Computed values

compound & symmetry & functional & result \\
\hline
Pt2Ni2SiGe3 & No. 6 & PBEsol & conventional cell volume 117.5 Å³; number of formula units Z 1; volume per atom 14.69 Å³ \\
PbZrO3 & P4mm & LDA & unit-cell volume 70.64 Å³; number of formula units Z 1; volume per atom 14.13 Å³ \\
In3Ga3Se4Te2 & Cm & PBE+D3(BJ) & cell volume 686.9 Å³; number of formula units Z 2; volume per atom 28.62 Å³ \\
AlB2-type ZrB2 & No. 191 & r2SCAN & conventional cell volume 30.87 Å³; number of formula units Z 1; volume per atom 10.29 Å³ \\